| formula | symmetry | system | theory | result |
|---|---|---|---|---|
| ordered Sc₀.₅Ga₀.₂₅Al₀.₂₅N | #82 | - | HSE06 hybrid DFT | calculated smallest direct gap 4.167 eV |
| WSc₆O₁₂ | #148 | - | HSE06 hybrid DFT | calculated smallest direct gap 4.753 eV |
| C₉H₈BrNS | #2 | - | HSE06+D3(BJ) | calculated smallest direct gap 3.020 eV; hole mass (harmonic mean over directions) 2.630 m_e |
| InCu₂BSe₄ | #40 | - | HSE06 hybrid DFT | calculated smallest direct gap 0.367 eV |
| Pb3Zn2Te5 | I-4m2 | - | DFT-LDA | calculated smallest direct gap 0.566 eV |
| NaNCO | #63 | constrained to the AgNCO lattice | evGW0@r²SCAN | calculated smallest direct gap 8.994 eV |
| K₃Rb₃TeS₂Se₃ | #146 | +1.5% [1-100] uniaxial strain | HSE06 hybrid DFT | calculated smallest direct gap 2.087 eV; energy relative to the unstrained cell 0.554 meV/atom; uniaxial stress, positive in tension 0.316 GPa |
| ZnTl3AsSe4 | P1 | - | PBE0 | calculated smallest direct gap 1.371 eV |
| ordered LiBa₀.₅Sr₀.₂₅Ca₀.₂₅P | #12 | -0.75% [100] uniaxial strain | r2SCAN meta-GGA | calculated smallest direct gap 1.351 eV |
| ScK₂SbTe₃S | #6 | +2.4% [001] uniaxial strain | HSEsol | calculated smallest direct gap 1.944 eV |
| ordered K₀.₂Na₀.₈Cl | #71 | - | HSE06 hybrid DFT | calculated smallest direct gap 6.295 eV |
| Zn₅BeSSe₅ | #6 | at a pressure of 1.5 GPa | r2SCAN meta-GGA | calculated smallest direct gap 2.273 eV |